Crystal, Space group, Theory, Remark, Result
Ag2Cu2OS, #35, SevenNet-l3i5 (machine-learned potential), doubtful: it relaxed to a cell whose proportions differ from the given one's by over 8%, conventional cell volume (Z = 2) 220.2 Å³
Sc8Zr2ZnIn, I4/mmm, HSEsol, -, unit cell volume 544.3 Å³; number of formula units Z 2; volume per atom 22.68 Å³
Mo2Pd2GeSi, #26, HSEsol, -, volume of the unit cell 170.0 Å³; number of atoms in the cell 12
SnGeO2, #129, vdW-DF-C09, -, cell volume V 126.7 Å³; number of formula units Z 2
YbSb2O4Br, #123, GGA-PBEsol, -, cell volume (Z = 1) 123.4 Å³
Sn2GeSi, #156, RPBE, -, volume of the unit cell 119.4 Å³; number of atoms in the cell 4; volume per atom 29.85 Å³
IrCo2, #15, GGA-PBE, -, unit cell volume 146.8 Å³; number of atoms in the cell 12
Fe5Si2P, I4/mcm, r²SCAN, -, volume of the unit cell 369.0 Å³; number of formula units Z 4; volume per atom 11.53 Å³
InTiSn2Cl8, #2, r²SCAN+U+rVV10, -, cell volume (12 atoms) 339.7 Å³
C18H10Cl2N2O4, #14, rVV10, doubtful: the cell isn't fully relaxed, volume of the conventional unit cell 730.7 Å³; number of atoms in the cell 72
Hg2CdSeS2, #36, r²SCAN, -, unit-cell volume 645.6 Å³; number of atoms in the cell 24; volume per atom 26.90 Å³
CdCrRh2, #123, PET-OMat-S (machine-learned potential), -, cell volume V (Z = 1) 59.93 Å³
SrTiSiO5, #15, r²SCAN, -, volume of the conventional unit cell (32 atoms) 389.4 Å³; volume per atom 12.17 Å³
Li6VCl8 Suzuki phase, -, GGA-PBE, -, volume of the conventional unit cell 1102 Å³; number of atoms in the cell 60
AcGaO3, #140, r²SCAN, -, unit cell volume (Z = 4) 246.2 Å³
SrCaZr2O6, #123, MACE-MPA-0+D3(BJ) (machine-learned potential), -, unit cell volume 143.6 Å³; number of formula units Z 1
Tm2CdS4, #227, rev-vdW-DF2, -, unit cell volume 1368 Å³; number of formula units Z 8
BaSrMgWO6, #216, r²SCAN, -, cell volume (40 atoms) 515.2 Å³
Pb4CdSe2Te3, #160, r²SCAN, -, "unit cell volume (hexagonal axes, 30 atoms) 936.3 Å³"
InScAl3N5, R3m, GGA-PBEsol, -, unit cell volume (hexagonal axes) 365.1 Å³; number of formula units Z 3
CsFe2O4, #82, r²SCAN, -, unit cell volume 266.7 Å³; number of formula units Z 2
La4Mg7Sn6, #12, r²SCAN, -, unit cell volume 938.7 Å³; number of formula units Z 2; volume per atom 27.61 Å³
MgNi5, #65, EAM (force field), -, conventional cell volume (Z = 2) 158.6 Å³
hcp calcium metal, -, GGA-PBEsol, -, unit cell volume (2 atoms) 81.49 Å³
CaMg3CdO5, #44, MACE-MPA-0 (machine-learned potential), -, volume of the unit cell (Z = 2) 229.1 Å³
SrPd2Al5, #71, r²SCAN, -, unit cell volume 301.8 Å³; number of formula units Z 2
K3NaTe2O6, #147, GGA-PBEsol, -, unit cell volume 216.1 Å³; number of formula units Z 1; volume per atom 18.01 Å³
MgCdS2, I-42d, revPBE, -, unit cell volume (16 atoms) 404.1 Å³
MoTiSi2, R-3m, DFT-LDA, -, "volume of the unit cell (hexagonal axes, Z = 3) 182.8 Å³; volume per atom 15.24 Å³"
Mg3Pt2PdGa3, #189, r²SCAN+SOC, -, cell volume V (9 atoms) 150.8 Å³
YCoMnF7, Pna21, r²SCAN+U, -, volume of the unit cell (40 atoms) 501.2 Å³
EuRe2B6, #71, r²SCAN, -, unit cell volume (Z = 2) 183.6 Å³